At the r²SCAN level, a neutral Mn vacancy in Mn4Co11Ga5 (R-3m) (site 6c at 0 0 0.2, Mn-rich) (remark: ends as Co on Mn's site beside a vacancy of Co) shows a unrelaxed formation energy of 2.89 eV and a change of net moment of 0.0 μB.

According to r²SCAN, the Va_Bi^0 defect in orthorhombic InBiO3 (Pna21) (bismuth-rich environment) has a unrelaxed formation energy of 8.06 eV and a change of net moment of 1 μB.

According to r²SCAN, the Va_Ni^0 defect in L10 PtNi (nickel-rich environment) has a unrelaxed formation energy of 1.10 eV and a change of net moment of -0.6 μB.

According to r²SCAN, the Va_Pd^0 defect in orthorhombic Zn3PdLa2 (Pmm2) (palladium-rich environment) has a unrelaxed formation energy of 2.12 eV and a change of net moment of 0.0 μB.

At the r²SCAN level, a neutral S vacancy in LiMnSc4S8 (Cm) (site 2a at 0.63 0 0.88, S-rich) shows a unrelaxed formation energy of 3.60 eV and a change of net moment of 2 μB.

According to r²SCAN, the Va_Pt^0 defect in orthorhombic Cu5Pt6W (Cmmm) (Wyck. 8n, frac. coords [0, 0.17, 0.25], μ at the Pt-rich limit) (remark: ends as Cu on Pt's site beside a vacancy of Cu) has a unrelaxed formation energy of 2.13 eV and a change of net moment of 0.0 μB.

According to r²SCAN, a neutral Zn vacancy in α-BaZn2As2 (Pnma) (site 4c at 0.1 0.25 0.05, Zn-rich) has a unrelaxed formation energy of 1.56 eV and a change of net moment of 0.0 μB.

At the r²SCAN level, the Va_O^0 defect in α-V2Cu3O8 (P-1) (O-rich chemical potentials, position 2i, (x, y, z) = (0.31, 0.64, 0.17)) shows a unrelaxed formation energy of 4.28 eV.

According to r²SCAN, the Va_O^0 defect in orthorhombic Ba2SiO4 (Wyckoff position 4c at (0.49, 0.25, 0.58), O-rich limit) has a unrelaxed formation energy of 6.23 eV and a change of net moment of 0.0 μB.